Calculated properties

AsMg₆Sb₃ (P3m1)
functional: HSE06+D3
bulk modulus calculated with the HSE06 hybrid functional: 55 GPa
modulus of rigidity from HSE06: 24 GPa
E (HSE06): 62 GPa
B/G: 2.33
G_min: 14.8 GPa